Al4SbAs2P (space group P-42m) by GFN1-xTB (tight binding) → unit cell volume (8 atoms) 179.0 Å³
Pb4Hf3TeO13 (space group R3m) by DFT-HSE06 → unit cell volume (hexagonal axes) 920.4 Å³, number of formula units Z 3, volume per atom 14.61 Å³